Crystal; Symmetry; System; Theory; Remark; Highest zone-center phonon [cm-1]
TiSnS2Se2; Pm; at 2 GPa; rVV10; without LO-TO splitting; 317
Ta₂GeC; R3m, No. 160; -; DFT-HSE06; without LO-TO splitting; 647
ordered Sr₀.₅Ca₀.₅Bi₂O₄; Cm, No. 8; biaxially strained by +2.4% in the (100) plane, cell otherwise fixed; PET-OMAD-S+D3(BJ) (machine-learned potential); without LO-TO splitting; 652
dhcp Pd; P63/mmc; +0.8% uniaxial strain along [11-20]; DFT-HSE06; without LO-TO splitting; 223
LaRh₂B₂O; I4/mmm, No. 139; strained +4.5% in shear between [110] and [001]; DFT-r2SCAN; without LO-TO splitting; 609
LiGaSiSe₄; I-4, No. 82; -; DFT-r2SCAN; without LO-TO splitting; 428
calcium bismuth iron oxide (Ca₂BiFeO₆); C2/m, No. 12; -; r2SCAN+U; "has imaginary modes; without LO-TO splitting"; 647
MnCuP4; P2/m; -; SevenNet-l3i5 (machine-learned potential); without LO-TO splitting; 401
rubidium tetrafluoroaluminate; P4/mmm, No. 123; -; DFT-r2SCAN; without LO-TO splitting; 675
Mn-Co-Pt-Ni compound Mn₂CoPt₂Ni; P4mm, No. 99; -; MACE-MPA-0 (machine-learned potential); "not the ground state; without LO-TO splitting"; 229
palladium aluminum telluride (PdAlTe₄); C2/m, No. 12; -; DFT-PBEsol; without LO-TO splitting; 278
Pb₃Hg₂SSe₄; R3m, No. 160; -; PET-OMat-S (machine-learned potential); without LO-TO splitting; 189